CaCl₈Na₂Ru [P2/m, #10]
functional: r2SCAN+rVV10
electron effective mass m*: 13.00 m_0

HgNaS₄Sb [I4̄, #82]
functional: PBEsol
lowest optical phonon frequency at Γ (imaginary shown as negative): 33.14 cm^-1
average ε_∞: 5.241
orientationally averaged refractive index in the long-wavelength limit: 2.289
signed birefringence (n_ε − n_ω): 0.035

a-ZrO₂ covered by crystalline Rh₃Al
functional: r2SCAN with HSE06 band edges
remark: a learned potential made the glass; doubtful
Schottky barrier Φ_p: 3.371 eV

BaS₄SrTi [P2₁/m, #11]
functional: PBEsol
average ε_∞: 5.575
orientationally averaged refractive index in the long-wavelength limit: 2.361